Computed values

Compound & Symmetry & Theory & Result \\
\hline
AlAsIn3P2Sb & P1 & r²SCAN & unit-cell volume 216.3 Å³; number of formula units Z 1 \\
GeLaZr & P4/nmm & r²SCAN & unit-cell volume 154.4 Å³; number of atoms in the cell 6 \\
Pt2Si3 & P63/mmc & LAK & unit-cell volume (10 atoms) 160.9 Å³ \\
La3Al15Zr5O37 & Cc & HSE06 & unit-cell volume (240 atoms) 2658 Å³ \\
Ac2ZnO4 & I4/mmm & HSE06 & unit-cell volume 223.4 Å³; number of atoms in the cell 14 \\
Ba4F4Na4S3Se & I4mm & PET-MAD-S 1.6 (machine-learned potential) & unit-cell volume (32 atoms) 737.4 Å³ \\
TiW & Imma & EAM (force field) & unit-cell volume 133.9 Å³; number of formula units Z 4 \\
Ce8S15Sb2 & I41cd & GGA-PBEsol & unit-cell volume 4574 Å³; number of formula units Z 8 \\
ordered InP0.5As0.5 & R3m & GGA-PBE & unit-cell volume (hexagonal axes) 335.9 Å³; number of atoms in the cell 12; volume per atom 27.99 Å³ \\
Ba4Ge3S9Cl2 & P63 & RPBE & unit-cell volume 1130 Å³; number of formula units Z 2 \\
CoGa2Nb & P4/mmm & GGA-PBEsol & unit-cell volume (Z = 1) 54.79 Å³ \\
F6PbRb2Zn & Fm-3m & r²SCAN+rVV10 & unit-cell volume (40 atoms) 684.9 Å³ \\